Simulation summary

With r2SCAN meta-GGA, we obtain for Al3Pd2Ca (No. 191) a bulk modulus B of 106 GPa.
Calculations on an As-for-Ga substitution in amorphous InGaZnO₄ (mean over sites) with HSE06 hybrid DFT (remark: this method missed its lab check; a learned potential made the glass) yield an E_t − E_V, vertical transition +1 → +2 of 0.81 eV, a vertical charge transition level below the CBM, charge +1 to +2 of 1.94 eV, an E_t − E_V, vertical transition 0 → +1 of 0.21 eV and a vertical charge transition level below the CBM, charge 0 to +1 of 2.46 eV.
Calculations on VTaW2C2 (No. 8) with r²SCAN+SOC yield an average volume per atom of 12.4 Å³/atom.
With DFT (PBEsol), we obtain for Pt3Cd (Pm-3m) an average volume per atom of 15.7 Å³/atom.